Calculated properties

Ag3NbP2Cl2 [Fmm2, #42] by LDA → cell volume (32 atoms) 578.5 Å³, volume per atom 18.08 Å³
LaYAg3Zn [Cm, #8] by r²SCAN → cell volume 270.3 Å³, number of atoms in the cell 12
Zr2PbSi [Pmn2_1, #31] by PET-OMat-S (machine-learned potential) → cell volume (8 atoms) 172.5 Å³, volume per atom 21.57 Å³
B2 UBi by rVV10 → cell volume 58.16 Å³, number of atoms in the cell 2
wurtzite HgS by PBEsol → cell volume (Z = 2) 102.2 Å³
LaCuO2 [P6_3/mmc, #194] by SevenNet-0 (machine-learned potential) → cell volume 146.4 Å³, number of formula units Z 2, volume per atom 18.30 Å³
KVO3 [R-3, #148] by r²SCAN+U → cell volume (hexagonal axes) 406.5 Å³, number of formula units Z 6
MgAlIrS4 [Imma, #74] by r²SCAN → cell volume (28 atoms) 513.0 Å³
Cd2SiO4 [I-42d, #122] by r²SCAN → cell volume 387.1 Å³, number of formula units Z 4, volume per atom 13.83 Å³
CuAgP2N4 [I-4, #82] by SOGGA → cell volume 162.2 Å³, number of formula units Z 2
GaPS2Se2 [P1] by PBEsol → cell volume 142.3 Å³, number of formula units Z 1
Ga6P2As3Sb [Pmm2, #25] by r²SCAN → cell volume 273.4 Å³, number of atoms in the cell 12